Computed values

Crystal  Space group  Theory  Shear modulus (Hill average) [GPa]  Young's modulus (Hill average) [GPa]  Elastic constant C11 [GPa]  Elastic constant C12 [GPa]  Elastic constant C13 [GPa]  Elastic constant C33 [GPa]
trigonal Mn4BeMgSe6  P3m1  SevenNet-0 (machine-learned potential)  15.56  42.23  68.13  36.53  36.22  91.92
CsAgH3  I4/mmm  PET-OMat-S (machine-learned potential)  6.61  16.27  19.22  1.25  7.82  19.95